{"formula": "Cd4S3O", "sg": "Cm", "xc": "PBEsol", "average linear CTE at 300 K [10⁻⁶/K]": 2.254, "thermodynamic Grüneisen parameter γ_th at 300 K": 0.258, "isobaric heat capacity at 300 K [J/(mol K)]": 182.80, "298.15 K entropy [J/(mol K)]": 283.60}
{"formula": "B2 LiPd", "xc": "PET-OMAD-S (machine-learned potential)", "average linear CTE at 300 K [10⁻⁶/K]": 19.86, "thermodynamic Grüneisen parameter γ_th at 300 K": 1.745, "isobaric heat capacity at 300 K [J/(mol K)]": 44.24, "298.15 K entropy [J/(mol K)]": 56.24}